Computed values

- rhombohedral TiVO3 (space group R3c): AM05 (remark: not the ground state; doubtful: it includes the strain energy of another functional's geometry) energy of mixing from V2O3 and Ti2O3 in the R-3c structure 3.282 meV/atom